Simulation summary

We ran r2SCAN+rVV10 on SnTeS (P2$_{1}$/c, No. 14) and found that its conventional cell volume (Z = 4) is 391.9 Å³.